DFT results

ZnCuNi2 in Fm-3m was studied in PET-OMat-S (machine-learned potential), where its conventional cell volume (Z = 4) equals 185.4 Å³.
W2Si in I4/mcm was studied in r²SCAN, where its unit-cell volume (Z = 4) equals 172.7 Å³.